With r²SCAN, we obtain for HfSb (#198) a K0 of 117 GPa.
With PBEsol, we obtain for neutral Vac_As in CsAsH (#12) (54-atom simulation cell, with respect to the elemental phases) an E_f of 1.8 eV.
With r²SCAN, we obtain for Ag2Au2Ge (#12) an absorptive part ε2 of the interband dielectric function averaged from 800 to 2500 nm of 51.
With r²SCAN, we obtain for AlSnO3 (P-31m) (at 600 K) a lattice contribution to the thermal conductivity of 9.5 W/m-K, a lattice thermal conductivity κl in the absence of isotopic disorder of 9.6 W/m-K, a κph with boundary scattering for 100 nm grains of 5.4 W/m-K, a thermal diffusivity of the lattice of 3.5 mm²/s, a volumetric heat capacity at constant volume of 2.71 MJ/(m³ K) and a Cv-weighted anharmonic phonon linewidth as % of frequency of 2.4.
Calculations on Sc2Pd5In (#55) with r²SCAN yield a bare intraband plasma frequency ħω_p of 2.56 eV, a smallest eigenvalue of the unscreened plasma frequency tensor of 2.26 eV, a lowest-energy plasmon of 9.85 eV, a solar energy absorption of an opaque layer of 44 %, a VLT (10 nm film) of 17 % and a hyperbolic bandwidth of 0.00 eV.
Calculations on Pd3PtSn (#62) with r²SCAN yield a bare intraband plasma frequency ħω_p of 3.34 eV, a smallest eigenvalue of the unscreened plasma frequency tensor of 2.95 eV, a plasmonic quality factor −ε1/ε2 at 633 nm of 0.40, a solar energy absorption of an opaque layer of 35 %, a VLT (10 nm film) of 21 % and a hyperbolic bandwidth of 0.00 eV.
With PBEsol, we obtain for FrLi3S2 (#164) a θD^el of 130.4 K.
Calculations on HoPSe4 (#2) with HSE06 (remark: 4f levels left out) yield a computed VBM–CBM gap of 2.0 eV.
Calculations on Hf3Pt4Bi2Sb2 (#121) with r²SCAN yield a me* in the ab plane of 0.18 m_0 and an electron effective mass along [001] of 1.4 m_0.
With r2SCAN+SOC, we obtain for CB electrons in Ag5VS4F2 (#38) (remark: The undoped crystal's own electrons and holes change the coefficient by 10 μV/K or more up to 10¹⁹ per cm³ at 600 K and up to 10²⁰ at 900 K, and the second set's often at heavier doping and lower temperature too. Those values, of which some even have their sign reversed, hang on the gap, and on giving electrons and holes the same relaxation time. r2SCAN usually makes a gap too narrow. HSE06 gives these bands a gap of 1.10 eV) a thermoelectric power at 900 K and a carrier density of 1e+18 cm⁻³ of 12 μV/K, a thermoelectric power at 900 K and a carrier density of 1e+19 cm⁻³ of -63 μV/K, a thermoelectric power at 900 K and a carrier density of 1e+20 cm⁻³ of -240 μV/K and a thermoelectric power at 900 K and a carrier density of 1e+21 cm⁻³ of -119 μV/K.
Calculations on RbMoCl6 (#8) with HSE06 yield a computed minimum direct band gap of 1.52 eV.
Calculations on the (100) surface of Cs2SiAs2 (Ibam) with r²SCAN yield an E_surf of 0.2 J m⁻².